Computed values

Compound  Symmetry  Case  Theory  Remark  Result  measured
Y₄N₂Se₂S  C2/m  p-type transport  r²SCAN+SOC  -  S at carrier concentration 1e+18 cm⁻³ and T = 600 K 625 μV/K; S at carrier concentration 1e+19 cm⁻³ and T = 600 K 428 μV/K; S at carrier concentration 1e+20 cm⁻³ and T = 600 K 237 μV/K; S at carrier concentration 1e+21 cm⁻³ and T = 600 K 93 μV/K  -
cubic GaN(110)/SrMg₂Sb₂(0001)  -  -  r²SCAN+rVV10  -  work of separation per unit area 1.26 J/m^2; minimum interfacial distance 2.01 Å; dipole-induced potential shift at the interface 0.97 eV  -
AgHfO(AsO₄)  C2/c  -  r2SCAN meta-GGA  has imaginary modes  softest phonon mode frequency (negative if unstable) -17 cm^-1; highest lattice vibrational frequency 930 cm^-1  -
Sc₂AgCu  Cmcm  -  AM05  -  formation energy -0.2 eV atom⁻¹  -
Ca₂InMoO₆  P2₁/c  -  r²SCAN+U  -  electron mass parallel to the b-axis 3.2 m₀; electron effective mass along c 12 m₀; electron effective mass m* parallel to the reciprocal axis a* 30 m₀  -
BaAg2Ga6  Immm  -  r2SCAN meta-GGA  -  barium 5d density of states at the Fermi energy per eV per barium atom 0.23; silver 4d density of states at the Fermi energy per eV per silver atom 0.080; gallium 4s density of states at the Fermi energy per eV per gallium atom 0.028; gallium 4p density of states at the Fermi energy per eV per gallium atom 0.35  -
RbCoAsF₆  P1  -  r²SCAN+U  -  magnetization 0.22 T  -
AgInTeS  Cc  -  r²SCAN+rVV10  -  root-mean-square displacement of Ag along one axis at 298 K 0.189 Å; root-mean-square displacement of In along one axis at 298 K 0.135 Å; root-mean-square displacement of Te along one axis at 298 K 0.138 Å; root-mean-square displacement of S along one axis at 298 K 0.136 Å  -
TiAu₄Al  C2/m  -  r2SCAN meta-GGA  -  stiffness coefficient c46 -3.1 GPa  -
Sn2Ta2O9  C2/c  -  HSE06 hybrid DFT  -  calculated energy gap 4.3 eV  -
GdYbV₂O₈  I-4m2  recoil-free γ-ray resonance absorption by gadolinium-155  r2SCAN meta-GGA  -  isomer shift δ at the Gd site referred to a source embedded in SmPd₃ 0.58 mm/s; Gd Mössbauer quadrupole coupling constant e²qQ 4.00 mm/s; electric field gradient V_zz at Gd 9.08 ×10²¹ V/m²; asymmetry parameter η of the Gd EFG tensor 0.01  -
Sr₃Co₂O₄Cl₂  I4/mmm  -  GW (G₀W₀@r²SCAN)  -  calculated direct band gap 2.12 eV; bandgap calculated with spin–orbit coupling (SOC) 2.11 eV; Z factor at the valence band edge 0.65; quasiparticle renormalization factor Z at the CBM 0.67  -
WRh₃  P6₃/mmc  vanadium dopant on a W site, 1-in-6 replacement  r2SCAN meta-GGA  -  substitution energy -0.6 eV  -
RuAsP  Pmn21  +2% biaxial strain in the (001) plane  r2SCAN meta-GGA  -  a-axis lattice constant 3.006 Å; cell length b 5.388 Å; length of lattice vector c 6.008 Å; density 7.063 g cm⁻³; mean nearest-neighbour distance 2.366 Å; shortest Ru–neighbor distance in the first coordination shell 2.351 Å  unstrained RuAsP (loellingite, Pnnm): density 7.41 g/cm³ (298 K)
Y₃O₂(SeO₃)₂Cl  Pnma  -  r2SCAN meta-GGA  -  average QTAIM atomic volume of Y 12.6 Å3; average QTAIM atomic volume of Se 17.5 Å3; average QTAIM atomic volume of Cl 27.5 Å3; average QTAIM atomic volume of O 14.4 Å3  -
NbVWMo₃  P2₁/m  -  r2SCAN meta-GGA  -  absorptive part of the interband relative permittivity at 3 eV 20; absorptive part of the interband relative permittivity at 5 eV 19  -
LaY₂ScBi₄  P2/m  -  r²SCAN+rVV10  -  L* 71; a* 1; CIELAB b* -1; C*_ab 1  -
Na₃BaSr₂Sb₃  Amm2  -  r²SCAN+rVV10  -  electron effective mass 0.35 m₀  -
AgNa2LaI6  R3  -  r2SCAN meta-GGA  doubtful  directional harmonic mean hole mass ⟨1/m_h*⟩⁻¹ 1.619 m₀  -
Mn₂RhS₄  P4₁22  -  r2SCAN meta-GGA  -  electron effective mass 1.40 m₀  -
ScPuF₆  Fm-3m  -  r²SCAN+U  -  depth of the other spin channel's band edge below the valence band maximum 4.31 eV; opposite-spin CBM relative to the overall CBM 1.25 eV  -
Au₂CdSnSeTe₃  Cm  -  HSE06 hybrid DFT  -  formation energy -0.3 eV atom⁻¹  -
LaRh₂O₆  P-31m  at 300 kelvin  r2SCAN meta-GGA  -  phonon frequency below which 50% of the heat is carried for a grain size of 100 nm 85 cm^-1; phonon frequency below which 90% of the heat is carried for a grain size of 100 nm 288 cm^-1  -
Cu₃TaSe₂S₂  Pmn2₁  -  r2SCAN meta-GGA  -  density 6.10 g cm⁻³; E_hull (compound itself excluded from the hull) 113 meV atom⁻¹; cohesive energy per atom 4.37 eV atom⁻¹  -
Co2GaGe2  P-3m1  -  HSE06 hybrid DFT  -  cell volume per atom 13 Å^3/atom  -
calcium tantalum gallium silicate (Ca₃Ga₃TaSi₂O₁₄)  P321  -  r2SCAN meta-GGA  -  ordinary refractive index 1.787; n (E ∥ c) 1.855  -
Ta₆O₅N₂  I4/mmm  -  r2SCAN meta-GGA  -  total magnetic moment per atom 0.0 μB/atom  -
Hf₂Al₃Ge₃  P-4m2  -  r2SCAN meta-GGA  -  absorptive part of the interband relative permittivity at 3 eV 26; absorptive part of the interband relative permittivity at 5 eV 12  -
GaAl7N8  Cm  N vacancy, site 4b at 0.15 0.25 0.17  HSE06 hybrid DFT  further charges may be stable  ZPL for capture of a valence-band hole (initial charge state 0) 4.01 eV; reorganization energy for hole capture by the q = 0 defect 0.94 eV; ⟨ħω⟩ (h⁺ capture, initial q = 0) 63 meV; lower bound to the Huang-Rhys S factor for hole capture at a centre in charge state 0 14.8; classical barrier ΔE_b for non-radiative hole capture in the 0 charge state 2.51 eV; emission peak energy for radiative hole capture in charge state 0 3.07 eV  -
antiperovskite La₃AlN  -  -  r2SCAN meta-GGA  -  cell volume per atom 27 Å^3/atom  -
Cr₂IrB₂  Pnnm  (100) facet, outermost layer Cr, subsurface IrB₂  r2SCAN meta-GGA  -  on-site magnetic moment μ of the outermost Cr atoms 3.07 μB  -
Ca₂Ga₃Si  Pmm2  -  r2SCAN meta-GGA  -  cell volume per atom 22 Å^3/atom  -